Computed values

When Pb$_{2}$CuO$_{2}$BrCl (space group Cm, #8) is calculated with HSE06, the sizes of the largest moments within atomic spheres (Cu) is 0.69 μB.
We ran rVV10 on Mo substituting for Hf in HfRhNiZn (space group I-4m2) (1 in 8) and found that its density of states within about 0.4 eV of the Fermi level is 0.452 states/eV per atom.
We ran r²SCAN+U on MgFeP$_{4}$O$_{12}$ (space group C2/c, #15) and found that its rms displacement at 298 K (P, a) is 0.075 Å, its rms displacement at 298 K (P, b) is 0.071 Å, its rms displacement at 298 K (P, c) is 0.078 Å, its rms displacement at 298 K (O, a) is 0.100 Å, its rms displacement at 298 K (O, b) is 0.104 Å and its rms displacement at 298 K (O, c) is 0.101 Å.
When BaPtGe$_{3}$ (space group I4mm, #107) is calculated with r2SCAN, the mean phonon frequency (Ba) is 100 cm-1, the mean phonon frequency (Pt) is 101 cm-1 and the mean phonon frequency (Ge) is 145 cm-1.
When C$_{4}$H$_{8}$N$_{2}$O$_{2}$Se (space group P$\bar{1}$, #2) (-3% uniaxial strain parallel to [010]) is calculated with HSE06+D3, the longest distance from Se to its first shell of neighbours is 1.930 Å and the mean transverse strain is 1.035 %.
When TaNbP (space group Pnma, #62) is calculated with r2SCAN, the elastic constant (C11) is 347 GPa, the elastic constant (C12) is 179 GPa, the elastic constant (C13) is 151 GPa, the elastic constant (C22) is 331 GPa, the elastic constant (C23) is 152 GPa and the elastic constant (C33) is 306 GPa.
When NiCrF$_{6}$ (space group R$\bar{3}$, #148) is calculated with r2SCAN (remark: not the ground state), the density of states within about 0.2 eV of the Fermi level is 0.618 states/eV per atom, the spin polarisation near the Fermi level is 96.90 % and the largest spin moment on one atom is 1.958 μB.
We ran r²SCAN+rVV10 on KSrInCl$_{6}$ (space group P$\bar{3}$1c, #163) and found that its field gradient Vzz (K) is 0.24 ×10²¹ V/m², its field gradient's asymmetry (K) is 0.00, its quadrupole coupling size (K) is 0.351 MHz, its highest NQR line (K) is 0.175 MHz, its field gradient Vzz (Sr) is 3.34 ×10²¹ V/m² and its field gradient's asymmetry (Sr) is 0.00.
We ran Boltzmann equation in r²SCAN on BaBe$_{3}$O$_{4}$ (space group P$\bar{6}$2c, #190) (temperature: 300, grain: 20) and found that its mean lattice thermal conductivity at 300 K by the Boltzmann equation in r2SCAN is 16.29 W/(m K), its lattice thermal conductivity in its worst direction at 300 K by the Boltzmann equation in r2SCAN is 13.27 W/(m K), its ratio of the best direction's lattice thermal conductivity to the worst's at 300 K by the Boltzmann equation in r2SCAN is 1.34, its mean width of the phonons, as a share of their frequency, at 300 K by the Boltzmann equation in r2SCAN is 1.07 %, its share of the lattice thermal conductivity that is tunnelling between modes at 300 K by the Boltzmann equation in r2SCAN is 2.67 % and its mean lattice thermal conductivity in r2SCAN at 300 K in grains of 20 nm is 6.3 W/(m K).
When SrZrAs$_{2}$ (space group R$\bar{3}$m, #166) is calculated with r²SCAN+rVV10, the mean interband ε2 from 800 to 2500 nm is 12.
We ran r2SCAN on Nb$_{3}$CuAl$_{3}$Si$_{2}$ (space group P$\bar{6}$2m, #189) and found that its unscreened plasma energy of free electrons is 3.13 eV, its least unscreened plasma energy over polarisations is 2.81 eV, its lowest plasmon is 19.13 eV, its sunlight absorbed by an opaque piece is 46 %, its daylight through a 10 nm film is 28 % and its width of hyperbolic range is 0.00 eV.
We ran r2SCAN on CaY$_{2}$In$_{3}$ (space group P4/mmm, #123) and found that its elastic constant (C11) is 69.5 GPa, its elastic constant (C12) is 41.1 GPa, its elastic constant (C13) is 46.4 GPa, its elastic constant (C33) is 64.6 GPa, its elastic constant (C44) is 45.4 GPa and its elastic constant (C66) is 47.9 GPa.
We ran r²SCAN with HSE06's shift on amorphous Ge40Te32Se28 (remark: a learned potential made the glass) and found that its refractive index at 1550 nm is 3.764.
We ran r²SCAN+U on K$_{6}$MnF$_{8}$ (space group Fm$\bar{3}$m, #225) and found that its nearest neighbours (Mn–F) is 2.15 Å and its nearest neighbours (K–F) is 2.62 Å.
When Ca$_{2}$LaZn$_{2}$Ge$_{2}$ (space group R$\bar{3}$m, #166) is calculated with r²SCAN+rVV10, the field gradient Vzz (Ca) is -0.17 ×10²¹ V/m², the field gradient's asymmetry (Ca) is 0.00, the quadrupole coupling size (Ca) is 0.168 MHz, the highest NQR line (Ca) is 0.036 MHz, the field gradient Vzz (La) is 2.98 ×10²¹ V/m² and the field gradient's asymmetry (La) is 0.00.
When O replacing Sb in half-Heusler HfCoSb (space group F$\bar{4}$3m, #216) (growth conditions giving the lowest defect formation energy) is calculated with r²SCAN with HSE06 band edges (remark: further charges may be stable), the formation energy with Fermi level in mid gap is 6.02 eV.
When ErZnIn (space group P63/mmc) is calculated with r2SCAN, the colour CIELAB (L*) is 72, the colour CIELAB (a*) is 7, the colour CIELAB (b*) is -2 and the colour CIELAB (C*) is 7.
We ran r2SCAN on TiW (space group Cmmm, #65) and found that its states at Fermi level with spin-orbit coupling is 1.15 per eV per atom and its cohesive energy with spin-orbit coupling is 6.09 eV/atom.
When Fm$\bar{3}$m SrO (100) deposited on Fd$\bar{3}$m C (100) is calculated with r²SCAN+rVV10 with HSE06 band edges, the valence offset (film less substrate) is 0.638 eV and the conduction offset (film less substrate) is 0.107 eV.
We ran r2SCAN on Na3ZnF6 (space group P21/c) and found that its nearest neighbours (Zn–F) is 1.86 Å and its nearest neighbours (Na–F) is 2.22 Å.
When N replacing Te in bismuth telluroiodide (space group P2$_{1}$/m, #11) is calculated with DD-RSH-CAM (remark: further charges may be stable), the transition level above valence band (0/-1) is 0.27 eV and the transition level below conduction band (0/-1) is 1.54 eV.
We ran WC on SnGe$_{3}$Te$_{4}$ (space group R$\bar{3}$m, #166) (remark: doubtful: it includes the strain energy of another functional's geometry) and found that its formation energy is -0.1 eV per atom.
When FeSi-type ZrSb is calculated with optB88-vdW (remark: doubtful: it includes the strain energy of another functional's geometry), the formation energy is -0.6 eV per atom.
We ran PBEsol on AlCo2Ni (space group P4/mmm) and found that its formation energy is -0.3 eV per atom.
We ran DD-RSH-CAM on interstitial H in CdZnSe$_{2}$ (space group P$\bar{4}$m2, #115) and found that its transition level above valence band (+1/-1) is 1.96 eV and its transition level below conduction band (+1/-1) is 0.42 eV.
When LaTaN$_{3}$ (space group Cm, #8) is calculated with r2SCAN, the elastic constant (C11) is 196 GPa, the elastic constant (C12) is 142 GPa, the elastic constant (C13) is 37.0 GPa, the elastic constant (C22) is 349 GPa, the elastic constant (C23) is 155 GPa and the elastic constant (C33) is 218 GPa.
When Zr$_{4}$PdAg (space group P4/mmm, #123) is calculated with HSE06, the density of states within about 0.2 eV of the Fermi level is 0.412 states/eV per atom.
When iridium diboride (space group Pmmn, #59) is calculated with MACE-MPA-0 (machine-learned potential) (remark: doubtful: it relaxed to a cell whose proportions differ from the given one's by over 8%), the bulk modulus is 285 GPa.
When K$_{3}$Zn$_{4}$F$_{12}$ (space group Im$\bar{3}$m, #229) is calculated with r2SCAN, the interband ε2 (3 eV) is 0.00 and the interband ε2 (5 eV) is 0.00.
We ran r2SCAN on La$_{12}$Fe$_{6}$Sn (space group Im$\bar{3}$, #204) and found that its electrons outside the atoms per formula unit is 0.38.
We ran r²SCAN+rVV10 on Au$_{3}$TaTe$_{4}$ (space group P$\bar{4}$3m, #215) (remark: without LO-TO splitting) and found that its highest zone-center phonon frequency is 190 cm⁻¹.
We ran r²SCAN with spin–orbit coupling on CoRh$_{6}$Zn (space group C2/m, #12) and found that its orbital moments (spins along b, Co) is 0.079 μB.